compound, space group, system, method, remark, result
NiAg2O3, "P-3m1, no. 164", -, r²SCAN+U, -, G-modulus 24.3 GPa; elastic modulus (E) 69.3 GPa; Poisson's ratio ν 0.43; density ρ 7.96 g/cm³; K 159 GPa; universal elastic anisotropy (A_U) 3.8
RhTi3, "Pm-3n, no. 223", -, r²SCAN, -, colour parameter L* 84; a* coordinate in CIELAB color space -2; CIELAB yellow-blue coordinate b* 13; colour coordinate C* (CIELAB) 14
OsSbTe, P21/c, -, r²SCAN, -, static dielectric constant 26
MnZnS2, "P3m1, no. 156", -, r²SCAN, -, electron effective mass in the ab plane 4.7 m₀; m_e* along c 1.8 m₀
Cd2SeS, "P3m1, no. 156", "point defect V(S), defect formation energy minimized over growth conditions", r²SCAN+rVV10 with HSE06 band edges, further charges may be stable, defect formation energy E^f for a mid-gap Fermi level 1.34 eV
TlCu3S3, Pm-3n, -, r²SCAN, -, ⟨V_Bader⟩(Tl) 28.1 Å3; ⟨V_Bader⟩(Cu) 12.8 Å3; ⟨V_Bader⟩(S) 22.3 Å3
SrCaSn, Pnma, holes, HSE06 + spin-orbit coupling, -, thermoelectric power (TEP) at 600 K with doping of 1e+18 per cubic centimetre 533 uV/K; thermoelectric power (TEP) at 600 K with doping of 1e+19 per cubic centimetre 353 uV/K; thermoelectric power (TEP) at 600 K with doping of 1e+20 per cubic centimetre 172 uV/K; thermoelectric power (TEP) at 600 K with doping of 1e+21 per cubic centimetre 53 uV/K
Sn2CdMgP4, "I-4, no. 82", -, r²SCAN+rVV10, -, bulk-to-shear modulus ratio 2.21; v_l 5.06 km s⁻¹; transverse speed of sound 2.69 km s⁻¹; average sound velocity 3.00 km s⁻¹; T_D 306 K; minimum phonon thermal conductivity 0.68 W/m-K
(H3O)CF3SO3, P21/c, -, r²SCAN+rVV10, -, effective mass of holes in the c direction 5.5 m₀; hole mass along the b-axis 12 m₀
Ba3Se2S, "P-3m1, no. 164", free holes, r²SCAN + spin-orbit coupling, -, thermoelectric power (TEP) at 300 K with doping of 1e+18 per cubic centimetre 545 uV/K; thermoelectric power (TEP) at 300 K with doping of 1e+19 per cubic centimetre 351 uV/K; thermoelectric power (TEP) at 300 K with doping of 1e+20 per cubic centimetre 176 uV/K; thermoelectric power (TEP) at 300 K with doping of 1e+21 per cubic centimetre 86 uV/K
RhFeCuO4, "C2221, no. 20", -, r²SCAN+U, -, conduction-band effective mass 4.00 m₀
Co3TiS5, C2/m, -, r²SCAN+rVV10, -, volume per atom 15 A^3/atom